First-principles data

CaSb2F12 in C2 was studied in r²SCAN, where its RI for light linearly polarised in the direction θ = 64° (from z), φ = 0° (from x) equals 1.440, its refractive index for polarisation parallel to the b-axis equals 1.440 and its RI for light linearly polarised in the direction θ = 26° (from z), φ = 180° (from x) equals 1.444.

Within r2SCAN+rVV10, CuHg2AlTe4 in Pmn21 is found to have an enthalpy of formation of -0.27 eV/atom.

HfZrMoTiO8 in P222 (+1.6% uniaxial strain along [010]) was studied in HSE, where its cell length a equals 4.908 Å, its unit cell dimension b equals 5.140 Å, its unit cell dimension c equals 5.042 Å, its volumetric mass density equals 7.071 g/cm^3, its avg. NN distance r_NN equals 1.954 Å and its shortest O–X distance (X in the first shell) equals 1.865 Å.

Within r²SCAN, Na3AgZr2Se6 in C2/m is found to have a mean atoms-in-molecules (AIM) basin volume for Na of 9.5 Å3, a mean atoms-in-molecules (AIM) basin volume for Ag of 20.0 Å3, a mean atoms-in-molecules (AIM) basin volume for Zr of 13.6 Å3 and a mean atoms-in-molecules (AIM) basin volume for Se of 34.7 Å3.

ordered K1.25Li0.75O in P-43m was studied in MACE-MPA-0 (machine-learned potential), where its maximum zone-centre phonon frequency ω_max of the modelled cell equals 361.6 cm-1.

Within MS-PBEl, a neutral Ca vacancy (site 1 of 2) in Ca2HfZrSb4 in P2/m (32-atom cell) is found to have a D(E) averaged from about 0.4 eV below to about 0.4 eV above E_F of 0.285 states/eV per atom.

Within GGA-PBEsol, BaSrMgP2 in Cmc21 is found to have an atomic volume of 27.7 Å3/atom.

Rb3Sm(BO3)2 in P-3m1 was studied in HSE (remark: 4f levels left out), where its theoretical bandgap energy equals 4.37 eV.

Within HSE, a neutral Al monovacancy (V_Al) (site 3 of 4) in Ti2NbAl9 in Immm (36-atom cell) is found to have a D(E) averaged from about 0.4 eV below to about 0.4 eV above E_F of 0.330 states/eV per atom.

Cs4K3LiBr8 in R-3m was studied in r2SCAN+rVV10, where its effective hole mass parallel to the ab plane equals 4.5 m0 and its m_h* (∥ c) equals 3.5 m0.

La2Pa2Te7 in Imm2 was studied in r2SCAN+rVV10, where its theoretical bandgap energy equals 0.00 eV.

Within EV93, TlMnBr3 in Pm-3m (on the lattice of TlMnCl3) (remark: doubtful) is found to have an average electron effective mass of 1.17 m0.

Mobile electrons in Ag2BeGeS4 in I-4 was studied in HSE06 + spin-orbit coupling, where its thermopower at 900 K for a doping level of 1e+18 cm⁻³ equals -508 uV/K, its thermopower at 900 K for a doping level of 1e+19 cm⁻³ equals -318 uV/K, its thermopower at 900 K for a doping level of 1e+20 cm⁻³ equals -174 uV/K and its thermopower at 900 K for a doping level of 1e+21 cm⁻³ equals -84 uV/K.

Within r2SCAN+rVV10, PO2 in P21/m is found to have an area-normalized exfoliation energy of 20.0 meV/Å^2, an E_exfol/atom of 48 meV/atom, an ionization potential of the 2D sheet of 7.39 eV and a monolayer EA of 1.92 eV.

BaLa2Zn in P4/mmm was studied in r²SCAN, where its La–Zn nearest-neighbor distance equals 3.19 Å and its NN Ba–Ba separation equals 3.90 Å.

Within r2SCAN+rVV10 with HSE06 band edges, O on Sb's site in Ba2AgSb in Fm-3m is found to have a trap level E_t − E_v (+/0) of 0.22 eV and a trap depth E_c − E_t (+/0) of 0.26 eV.